DFT results

Within r2SCAN, magnesium phosphide (space group P-3m1) is found to have a unit-cell volume of 97.20 Å³, a number of formula units Z of 1 and a volume per atom of 19.44 Å³.

Within PBE, magnesium zinc oxide (MgZn<sub>2</sub>O<sub>3</sub>) (space group C2) is found to have a cell volume (Z = 4) of 296.7 Å³.

Within SCAN, Cs3Nb2AsSe11 (space group Cc) is found to have a volume of the conventional unit cell of 2211 Å³ and a number of atoms in the cell of 68.

Li2GeN2 (space group I4/mmm) was studied in LDA, where its conventional cell volume (Z = 2) equals 136.2 Å³ and its volume per atom equals 13.62 Å³.